| formula | symmetry | method | result |
|---|---|---|---|
| Li3Tl | Fm-3m | DFT-r2SCAN | unit-cell volume (Z = 4) 293.8 Å³; volume per atom 18.36 Å³ |
| Ni3Li | Pm-3m | SCAN+rVV10 | unit cell volume (Z = 1) 41.26 Å³; volume per atom 10.31 Å³ |
| KHCl2 | R-3m | SevenNet-0 (machine-learned potential) | volume of the unit cell (hexagonal axes) 362.2 Å³; number of atoms in the cell 12 |
| NaSb | P21/c | r2SCANh | cell volume 475.4 Å³; number of formula units Z 8 |
| Sc2Ru3Pt | R-3m | DFT-HSE06 | unit cell volume (hexagonal axes) 293.6 Å³; number of atoms in the cell 18 |
| K3PaO4 | Cmmm | DFT-HSE06 | conventional cell volume (Z = 2) 292.3 Å³ |
| Ga2Te4S | C2/m | SevenNet-0+D3(BJ) (machine-learned potential) | unit cell volume 410.5 Å³; number of atoms in the cell 14 |
| Ta3Au2 | I4/mmm | optB86b-vdW | volume of the unit cell 175.1 Å³; number of formula units Z 2 |
| Fe5AlSi4 | R-3m | DFT-r2SCAN | volume of the conventional unit cell (hexagonal axes) 309.6 Å³; number of formula units Z 3 |
| Co3Ir5 | Cmmm | DFT-r2SCAN | volume of the conventional unit cell (Z = 2) 210.6 Å³ |
| La2YAs3 | P-3m1 | r2SCAN+rVV10 | unit cell volume (Z = 1) 166.4 Å³ |
| Rb2Ge3Te5 | C2/m | PET-MAD-S 1.6 (machine-learned potential) | unit cell volume 728.1 Å³; number of formula units Z 2 |
| Sb4SeTe5 | R-3m | r2SCAN+rVV10 | volume of the unit cell (hexagonal axes) 955.8 Å³; number of formula units Z 3 |
| SbBN2 | P-4m2 | PET-OMAD-S (machine-learned potential) | cell volume V 41.26 Å³; number of atoms in the cell 4 |
| LaRh2P | Cmmm | DFT-r2SCAN | volume of the unit cell 293.8 Å³; number of atoms in the cell 16 |
| LiRh2Pb | Fm-3m | DFT-r2SCAN | conventional cell volume 246.2 Å³; number of atoms in the cell 16; volume per atom 15.39 Å³ |